hexagonal CaAgAs (space group P-62m, no. 189) by r²SCAN => unit cell volume (Z = 3) 192.4 Å³, volume per atom 21.38 Å³
tetragonal ZnMn3O4 (space group I-42m, no. 121) by r²SCAN => volume of the unit cell 201.6 Å³, number of formula units Z 2, volume per atom 12.60 Å³
B2 NiZn by GGA-PBEsol => cell volume 23.04 Å³, number of formula units Z 1, volume per atom 11.52 Å³
tetragonal NbRh2 (space group I4/mmm, no. 139) by AM05 => volume of the unit cell 88.65 Å³, number of atoms in the cell 6
hexagonal ZnMoN2 (space group P6_3mc, no. 186) by r²SCAN => conventional cell volume (8 atoms) 84.08 Å³, volume per atom 10.51 Å³
orthorhombic Li2TiO3 (space group Cmcm, no. 63) by GGA-PBE => volume of the unit cell (Z = 4) 255.4 Å³
monoclinic AlCl3 (space group P2_1/c, no. 14) by r2SCAN+D4 => cell volume V 438.9 Å³, number of formula units Z 4
monoclinic WNi3Cu2 (space group C2/m, no. 12) by r²SCAN => unit cell volume 1111 Å³, number of formula units Z 16
trigonal MgZnO2 (space group P3m1, no. 156) by PBE+D3 => unit cell volume 48.70 Å³, number of formula units Z 1
monoclinic AgTe2S (space group Cm, no. 8) by r2SCAN+rVV10 => unit-cell volume 207.1 Å³, number of atoms in the cell 8
Pd5CoGe3 (space group Amm2) by PET-OMat-S (machine-learned potential) => volume of the unit cell 267.7 Å³, number of atoms in the cell 18, volume per atom 14.87 Å³
ZrNbW4Cr2N4 (space group I4mm) by r²SCAN => unit-cell volume 282.4 Å³, number of atoms in the cell 24
orthorhombic Mg2GaSi (space group Amm2, no. 38) by DFT-LDA => cell volume 147.8 Å³, number of atoms in the cell 8, volume per atom 18.47 Å³
orthorhombic KNO2 (space group Imm2, no. 44) by PBEsol+D3 => cell volume (Z = 2) 143.0 Å³
hexagonal TiN (space group P-62m, no. 189) by vdW-DF3-opt2 => cell volume 62.55 Å³, number of atoms in the cell 6
monoclinic MoW3O12 (space group Cm, no. 8) by HSE => conventional cell volume (32 atoms) 444.7 Å³
hexagonal Mo4HfSiN2 (space group P-6m2, no. 187) by DFT-LDA => volume of the conventional unit cell (Z = 1) 105.5 Å³, volume per atom 13.19 Å³
hexagonal Ca3Mg3Ga2 (space group P-62m, no. 189) by r²SCAN => unit-cell volume 214.3 Å³, number of formula units Z 1
Pt3ZnS5O (space group Amm2) by GGA-PBE => volume of the conventional unit cell (20 atoms) 364.4 Å³, volume per atom 18.22 Å³
La2GaAlO6 (space group P4/mcc) by MACE-MPA-0 (machine-learned potential) => unit cell volume (20 atoms) 232.6 Å³
orthorhombic CaAu (space group Cmcm, no. 63) by r²SCAN => unit-cell volume 201.7 Å³, number of formula units Z 4, volume per atom 25.21 Å³
hexagonal Nb6FeBi2 (space group P-62m, no. 189) by GGA-PBEsol => conventional cell volume 166.4 Å³, number of formula units Z 1
tetragonal Ta4ZrRh (space group P4/mmm, no. 123) by GGA-PBEsol => unit-cell volume (6 atoms) 105.3 Å³, volume per atom 17.54 Å³
Mg16Cd7Sb2Te23 (space group P1) by HSEsol => volume of the unit cell 1607 Å³, number of atoms in the cell 48
cubic La2Ni2O7 (space group Fd-3m, no. 227) by HSE => volume of the conventional unit cell (88 atoms) 1050 Å³, volume per atom 11.93 Å³
MgHgTe2 (space group P3m1) by B1WC => cell volume V 134.3 Å³, number of formula units Z 1, volume per atom 33.58 Å³
orthorhombic Li2CuBrCl2 (space group Cmc2_1, no. 36) by r²SCAN => volume of the conventional unit cell 511.2 Å³, number of atoms in the cell 24
ScPdNiGa (space group F-43m) by MS-B86bl => volume of the conventional unit cell (Z = 4) 238.0 Å³, volume per atom 14.87 Å³
monoclinic W2VSe6 (space group Cm, no. 8) by rev-vdW-DF2 => unit-cell volume (18 atoms) 363.9 Å³
tetragonal HfCl4 (space group I-42m, no. 121) by rVV10 => unit cell volume (10 atoms) 301.1 Å³
trigonal InCuS2 (space group P3m1, no. 156) by GGA-PBEsol => conventional cell volume (Z = 1) 75.56 Å³
ZrRhCuSn (space group F-43m) by r²SCAN => unit cell volume (16 atoms) 267.7 Å³